Compound  Method  Mean Fermi speed [10⁵ m/s]
ω-Ti  WC  2.175